Computed values

Q: What does N12 give for Zn$_{2}$SO (Pm, no. 6)?
A: The average volume per atom is 15.1 Å^3/atom.

Q: What does r2SCAN give for CsRbCdSn intermetallic (P2$_{1}$/m, no. 11)?
A: The calculated E$_{g}$^dir is 0.43 eV and the calculated band gap including spin-orbit coupling is 0.44 eV.

Q: What does r2SCAN give for Ni7GeSb2 (I4/mmm)?
A: The electric field gradient V$_{zz}$ at Ge is -2.02 ×10²¹ V/m², the EFG asymmetry (Ge) is 0.00, the magnitude of the Ge quadrupole coupling constant is 9.55 MHz, the position of the highest-frequency peak in the germanium NQR spectrum is 1.59 MHz, the electric field gradient V$_{zz}$ at Sb is -10.7 ×10²¹ V/m² and the EFG asymmetry (Sb) is 0.00.

Task: estimate the r2SCAN result for hafnium zirconium platinum nitride (HfZr$_{3}$Pt$_{2}$N$_{2}$) (P3m1, no. 156).
Answer: electronic DOS in a window of about ±0.2 eV centered on the Fermi energy 0.707 states/eV per atom

Q: What does r2SCAN give for bismuth titanium tungsten oxide (Bi$_{6}$Ti$_{3}$WO$_{18}$) (P1, no. 1)?
A: The E$_{f}$ is -2.15 eV per atom.

Q: What does r2SCAN+rVV10 give for CaAu$_{2}$SiTe$_{4}$ (I222, no. 23)?
A: The b-axis hole mass m$_{h}$,b is 0.46 m0, the hole eff. mass (c direction) is 0.49 m0 and the m$_{h}$* along a is 2.7 m0.

Q: What does r2SCAN with spin–orbit coupling give for C26H48N2O4 (P-1)?
A: The SOC-induced valence-band spin splitting is 0.00 meV, the valence-band linear Rashba/Dresselhaus spin-splitting coefficient is 0.00 eV Å, the conduction band spin-splitting energy is 0.00 meV and the conduction-band spin-splitting coefficient α is 0.00 eV Å.

Task: estimate the TM result for PdAu$_{2}$ intermetallic (C2/m, no. 12) (-3.6% uniaxial deformation along [010], cell otherwise fixed).
Answer: electronic DOS in a window of about ±0.2 eV centered on the Fermi energy 0.348 states/eV per atom

Q: What does r2SCAN+rVV10 give for iron aluminum antimonide (FeAlSb) (P3m1, no. 156)?
A: The average volume per atom is 20.5 Å^3/atom.

Q: What does r2SCAN give for WCr$_{4}$Ru intermetallic (F$\bar{4}$3m, no. 216)?
A: The imaginary part of the dielectric constant due to interband transitions at 3 eV is 22 and the imaginary part of the dielectric constant due to interband transitions at 5 eV is 12.

Q: What does r2SCAN+rVV10 give for a cubic InAs(110)/orthorhombic SrN$_{6}$(011) junction?
A: The work of separation is 0.57 J/m^2, the shortest interfacial contact distance is 2.37 Å and the interface dipole barrier is 0.30 eV.

Q: What does r2SCAN+rVV10 with HSE06 band edges give for the rock-salt LuN(100)/tetragonal SnO$_{2}$(110) interface?
A: The valence band offset E$_{v}$(film) − E$_{v}$(substrate) is 3.42 eV and the conduction band offset E$_{c}$(film) − E$_{c}$(substrate) is 1.63 eV.